Simulation summary

Task: estimate the PET-OMAD-S (machine-learned potential) result for rhombohedral tellurium (R-3, No. 148).
Answer: unit-cell volume (hexagonal axes) 592.5 Å³, number of atoms in the cell 18 and volume per atom 32.91 Å³

Task: estimate the HSE06 hybrid DFT result for orthorhombic MgNb2S4 (Pnnm, No. 58).
Answer: unit-cell volume (14 atoms) 248.5 Å³

Q: What does LAK give for tetragonal HfRuN (P4/nmm, No. 129)?
A: The unit-cell volume (Z = 2) is 77.39 Å³.

Q: What does vdW-DF-C09 give for Mg4SnSe4Te (R3m)?
A: The unit-cell volume (hexagonal axes, 30 atoms) is 693.0 Å³ and the volume per atom is 23.10 Å³.

Q: What does SevenNet-0 (machine-learned potential) give for tetragonal PbCaTi2O6 (P4/mmm, No. 123)?
A: The unit-cell volume is 121.2 Å³, the number of atoms in the cell is 10 and the volume per atom is 12.12 Å³.

Task: estimate the r2SCAN meta-GGA result for rhombohedral CaNi3 (R-3m, No. 166).
Answer: unit-cell volume (hexagonal axes, 36 atoms) 510.1 Å³

Q: What does rigid-ion Morse (force field) give for Cu2ScAlO4 (R-3m)?
A: The unit-cell volume (hexagonal axes, Z = 6) is 544.0 Å³.

Task: estimate the SevenNet-0 (machine-learned potential) result for trigonal ScHf3N2S2 (P3m1, No. 156).
Answer: unit-cell volume (8 atoms) 115.9 Å³